orthorhombic Al5HfIr6 [Immm, no. 71], 193Ir Mössbauer spectrum by r²SCAN -> site-averaged isomer shift δIS (rel. to Ir metal) -0.19 mm/s
tetragonal AlPt2SbZr2 [I-42d, no. 122] by HSE06 -> computed energy band gap 1.48 eV